Q: What does DFT (r2SCAN) give for orthorhombic MnPb<sub>4</sub> (Fmmm) (remark: not the ground state)?
A: The unit cell volume is 593.9 Å³ and the number of formula units Z is 4.